NiPd6In5 (Immm, orthorhombic) by r²SCAN -> energy above the convex hull 67 meV per atom, atomization energy per atom 3.90 eV atom⁻¹, DOS at the Fermi level 0.39 per eV per atom, unenhanced Sommerfeld coefficient γ 11.2 mJ/(mol K²), density 10.55 g/cm³
Mn4VFeSn2N2 (I4/mmm, tetragonal), on the lattice of Mn4VFeGe2N2 by PBEsol+DMFT -> γ 52.84 mJ/(mol K²)
Rh3NiGa2(11-20) slab (P-3m1, trigonal), 4.2 Å film by PBEsol+DMFT -> γ 27.972 mJ/(mol K²)
Ti2CO (I41/amd, tetragonal) by PBEsol+DMFT -> γ 4.876 mJ/(mol K²)
AgCuO2 (Pmmm) by PBEsol+DMFT -> γ 11.912 mJ/(mol K²)
Hf3PdPt12 (P4/mmm) by r²SCAN -> energy above the convex hull 3 meV per atom, atomization energy per atom 6.59 eV atom⁻¹, DOS at the Fermi level 0.63 per eV per atom, unenhanced Sommerfeld coefficient γ 23.8 mJ/(mol K²), density 19.5 g/cm³, spin-orbit-corrected formation energy per atom -0.854 eV atom⁻¹
Fe74Si10B16 glass (at.%) by r²SCAN (remark: a learned potential made the glass) -> vibrational entropy (300 K) 2.98 k_B per atom, ZPVE 48.8 meV per atom
AlSb (F-43m, cubic) by first-order quasi-harmonic phonons in HSE06 (with r2SCAN's k-mesh correction) -> B_Reuss at room temperature from HSE06 55.2 GPa, mean linear thermal expansion coefficient from 300 to 1000 K calculated with HSE06 4.9 10⁻⁶/K, orientationally averaged CLTE at room temperature calculated with HSE06 4.2 10⁻⁶/K, average Grüneisen parameter at room temperature (HSE06) 0.55, specific heat at constant pressure at room temperature calculated with HSE06 45.4 J/(mol K), HSE06-calculated thermal pressure slope αV·KT at room temperature 0.71 MPa/K [measured: bulk modulus 58 GPa (zincblende), linear thermal expansion coefficient 3.7 10⁻⁶/K (zincblende, 300 K), Grüneisen parameter 0.6 (high-temperature value, thermal expansion), heat capacity 11.07 cal/(mol K) (298 K)]
IrPt2CoAl4 (Cmmm, orthorhombic) by PBEsol+DMFT -> γ 7.064 mJ/(mol K²)
La3MgP2N6 (P-3m1, trigonal) by r²SCAN -> energy above the convex hull 56 meV per atom, atomization energy per atom 5.38 eV atom⁻¹, DOS at the Fermi level 0.21 per eV per atom, unenhanced Sommerfeld coefficient γ 6.0 mJ/(mol K²), density 5.62 g/cm³
LuAgPb (P-62m, hexagonal) by r²SCAN -> energy above the convex hull 20 meV per atom, atomization energy per atom 3.70 eV atom⁻¹, DOS at the Fermi level 0.12 per eV per atom, unenhanced Sommerfeld coefficient γ 0.87 mJ/(mol K²), density 11.49 g/cm³, spin-orbit-corrected formation energy per atom -0.376 eV atom⁻¹
MnRh4ZnGa2 (P4/mmm, tetragonal) by r²SCAN -> energy above the convex hull 0.0 meV per atom, atomization energy per atom 4.70 eV atom⁻¹, DOS at the Fermi level 0.38 per eV per atom, unenhanced Sommerfeld coefficient γ 7.20 mJ/(mol K²), density 10.33 g/cm³
BaCoO3 (Cmcm, orthorhombic) by PBEsol+DMFT -> γ 66.50 mJ/(mol K²)
Ti2In3 (P4/m, tetragonal) by PBEsol+DMFT -> γ 11.600 mJ/(mol K²)
BaNiGa2(11-20) slab (R-3m, rhombohedral), 4.1 Å film by PBEsol+DMFT -> γ 9.048 mJ/(mol K²)
Mg2CuGaTe4 (I-42m, tetragonal) by PET-OMAD-S (machine-learned potential) -> lowest ω_opt(Γ) (< 0 if imaginary) 49.26 cm-1, average linear thermal expansion coefficient at room temperature 7.225 10⁻⁶/K, mode-averaged Grüneisen parameter at room temperature 0.702, Cp (300 K) 190.72 J/(mol K), entropy (298.15 K) 322.40 J/(mol K)